DFT results

Q: What does r²SCAN give for ZrFe3Ge2 (space group P63/mmc)?
A: The FM stabilisation energy with both spin configurations on a common structure is -51.4 meV per magnetic atom, the Δ(E_↑↓ − E_↑↑) per 1% increase in cell volume is -0.16 meV per magnetic atom, the FM/AFM ratio of local magnetic moment magnitudes is 1.00 and the relative volume difference between parallel and antiparallel spin alignments (parallel minus antiparallel) is -0.07 %.